DFT results

When tetragonal Ba₂YbTaO₆ (I4/m) is calculated with r²SCAN, the N_V (300 K) is 1.9e+20 cm⁻³, the VB1–VB2 splitting in the spin channel of the VBM is 0.00 eV and the energy distance to the opposite-spin VBM is 0.44 eV.
We ran r²SCAN on Mg2Sn4CN (P-3m1) and found that its D_calc is 5.980 g/cm^3, its average distance from each atom to its closest neighbor is 2.589 Å, its cell length a is 3.377 Å, its c-axis length is 15.45 Å and its mean bond length between the Sn site and its 3 nearest neighbours is 2.411 Å.
When holes in hexagonal BaGaAsO (P6₃mc) is calculated with HSE06 + SOC, the peak thermoelectric power factor per relaxation time at 300 K is 6.9 ×10¹⁰ W/(m K² s), the peak thermoelectric power factor per relaxation time at 600 K is 21 ×10¹⁰ W/(m K² s) and the peak thermoelectric power factor per relaxation time at 900 K is 37 ×10¹⁰ W/(m K² s).
We ran r²SCAN on monoclinic La₄CoGe (C2/c) and found that its resistivity–mean free path product along the worst axis is 46.1 ×10⁻¹⁶ Ω m² and its transport spin polarization P_t is 33 %.
When La3RhAl3Si2 (P-62m) is calculated with r²SCAN, the reflection dip wavelength λ_dip is 430 nm and the reflectivity at the dip is 50 %.
When tetragonal CaLaN (P4/nmm) is calculated with r2SCAN+rVV10, the D_calc is 4.34 g/cm^3.
We ran r²SCAN on rhombohedral Mg₃MnCo₈ (R3m) and found that its free-carrier plasma frequency is 5.62 eV, its root mean square (RMS) electron velocity on the Fermi surface is 4.93 ×10⁵ m/s, its ρλ is 9.97 ×10⁻¹⁶ Ω m², its minimum plasma frequency is 5.14 eV, its ω_p,max is 5.85 eV and its resistivity × MFP along the best axis is 9.05 ×10⁻¹⁶ Ω m².
When monoclinic C₁₉H₁₉NS (P2₁) is calculated with r2SCAN + SOC, the r2SCAN gap with SOC is 3.09 eV.
We ran r²SCAN on orthorhombic BaSiN₂ (Pnma) and found that its heat of formation is -1.28 eV/atom.
We ran AMSET without the carriers' screening of phonons (r2SCAN's bands fitted to HSE06's, with spin-orbit coupling) on BeZnSi2P4 (I-4) and found that its AMSET-calculated electron mobility μ_e at 600 K is 189 cm²/(V s), its AMSET power factor at 600 K and optimal electron doping is 54.1 μW/(cm K²), its AMSET thermopower at n = 10¹⁹ cm⁻³ and T = 600 K is -392 μV/K, its zT_max (n-type, 600 K, assumed κ_lat) is 1.57, its electron drift mobility along the second-best axis at T = 600 K from AMSET is 181 cm²/(V s) and its electron POP scattering rate at 600 K (undoped crystal) is 20.5 per ps.
When tetragonal Fe₂PdAu (P4/mmm) is calculated with r²SCAN, the resistivity–mean free path product along the worst axis is 11.2 ×10⁻¹⁶ Ω m² and the transport spin polarization P_t is 33 %.
We ran r2SCAN + SOC on monoclinic CsZnCrTe₃ (P2₁/m) and found that its μ₀M_spin is 0.18 T.